First-principles data

We ran r²SCAN+rVV10 on PaAt4 [C2/m, #12] and found that its magnetic moment is 0.0 μB per atom. When Al2Co3V [P4/mmm, #123] (under uniaxial strain of +1.2% in the [001] direction) is calculated with LDA (VWN), the magnetic moment is 0.2 μB per atom. When NiMnZr4As2 [Pm, #6] is calculated with DFT-r2SCAN, the magnetic moment is 0.0 μB per atom. When Cr2InNa3S6 [C2/m, #12] is calculated with DFT-r2SCAN, the magnetic moment is 0.5 μB per atom.